r2SCAN+U run on trigonal Fe2CuSr3O9 [P-3m1, No. 164] finished: C11 = 276 GPa, C12 = 97.7 GPa, C13 = 88.1 GPa, C33 = 287 GPa, C44 = 80.4 GPa, C14 = 10.7 GPa
r2SCAN+rVV10 run on monoclinic TiH2P2O8 [P2_1/c, No. 14] finished: C46 = -2.3 GPa